At the rVV10 level, a two-dimensional crystal of monoclinic Mo4ReS8Se2 (space group Cm) (2-layer slab) shows a WF of 4.35 eV.